{"formula": "Cs4NaSnWO3F9", "sg": "P3m1", "xc": "r²SCAN", "magnetic moment [μB per formula unit]": 0.00}